Crystal	Space group	Theory	Remark	Result
K4BN2Cl	No. 6	r2SCAN meta-GGA	-	magnetic moment 0.00 μB per formula unit
NiRe3	No. 194	r2SCAN meta-GGA	-	magnetic moment 0.00 μB/formula unit
KHf12B16Bi7	No. 160	r2SCAN+rVV10	the magnetic order is undecided	total magnetic moment per formula unit 0.93 μB
ZrMgAs2Se6	No. 7	r2SCAN+rVV10	-	net magnetic moment 0.00 μB/formula unit